First-principles data

We ran r2SCAN+U on LaCoTeO6 (P312) (at 300 K) and found that its phononic part of the thermal conductivity for heat flow along the crystallographic a axis is 10 W/m·K, its lattice thermal conductivity κ_l in the b direction is 10 W/m·K and its phonon thermal conductivity parallel to c is 8.2 W/m·K.